formula	space group	method	result
Rh4IrPtCu6	Cm	HSE06	unit-cell volume 313.3 Å³; number of atoms in the cell 24; volume per atom 13.06 Å³
AgAl5	P-62m	PBEsol	unit-cell volume 99.11 Å³; number of atoms in the cell 6; volume per atom 16.52 Å³
Zr2RhCu	Fm-3m	r2SCAN	unit-cell volume (Z = 4) 280.6 Å³; volume per atom 17.54 Å³
Ti5Ga2P2	Cmce	r2SCAN	unit-cell volume 556.2 Å³; number of formula units Z 4